DFT results

* copper germanium sulphide [Imm2, orthorhombic]: r2SCAN meta-GGA volume of the unit cell 219.6 Å³, number of atoms in the cell 12
* RbSrCl3 [R-3, rhombohedral]: r²SCAN+rVV10 volume of the unit cell (hexagonal axes) 1058 Å³, number of atoms in the cell 30, volume per atom 35.25 Å³
* cubic strontium titanium oxide: DFT-LDA volume of the unit cell 57.37 Å³, number of atoms in the cell 5
* K3Rb5Pd4S4Se4 [P1, triclinic]: DFT (PBEsol) volume of the unit cell 526.8 Å³, number of atoms in the cell 20
* TaSiC2 [P6_3mc, hexagonal]: SevenNet-l3i5 (machine-learned potential) volume of the unit cell (8 atoms) 99.12 Å³
* VWS2Se2 [P3m1]: rev-vdW-DF2 volume of the unit cell (6 atoms) 113.1 Å³, volume per atom 18.85 Å³
* Ti2CrH2 [I4/mmm, tetragonal]: DFT-LDA volume of the unit cell (Z = 2) 93.58 Å³
* K4CuOF4 [P4/nmm, tetragonal]: r2SCAN meta-GGA volume of the unit cell (Z = 2) 344.0 Å³
* Tl4WO5 [P4/n, tetragonal]: r2SCAN meta-GGA volume of the unit cell (20 atoms) 365.0 Å³, volume per atom 18.25 Å³
* Cd8Zn8OSe7S8 [P1, triclinic]: r2SCAN meta-GGA volume of the unit cell 737.0 Å³, number of atoms in the cell 32, volume per atom 23.03 Å³
* La5Ni11 [R3m, rhombohedral]: r2SCAN meta-GGA volume of the unit cell (hexagonal axes) 2316 Å³, number of atoms in the cell 144, volume per atom 16.08 Å³
* ordered Cd0.75Zn0.25O [P-43m, cubic]: HISS volume of the unit cell (8 atoms) 118.4 Å³